Compound & Space group & Method & Cell volume [Å³] & Number of formula units Z & Volume per atom [Å³] \\
\hline
RuPt$_3$Ni$_4$Ge$_4$ & No. 156 & DFT (PBEsol) & 162.0 & 1 & 13.50 \\